Simulation summary

Task: estimate the r²SCAN result for GaInAg6 (space group R-3).
Answer: Ag 4d PDOS at EF (states/eV/Ag atom) 0.039, In 5s PDOS at EF (states/eV/In atom) 0.095, In 5p PDOS at EF (states/eV/In atom) 0.45, Ga 4s PDOS at EF (states/eV/Ga atom) 0.065 and Ga 4p PDOS at EF (states/eV/Ga atom) 0.50

Task: estimate the r²SCAN result for Gd5Ge3C (space group P63/mcm).
Answer: Gd 5d PDOS at EF (states/eV/Gd atom) 0.59, Gd 4f PDOS at EF (states/eV/Gd atom) 0.040, Ge 4s PDOS at EF (states/eV/Ge atom) 0.008, Ge 4p PDOS at EF (states/eV/Ge atom) 0.60 and C 2p PDOS at EF (states/eV/C atom) 0.50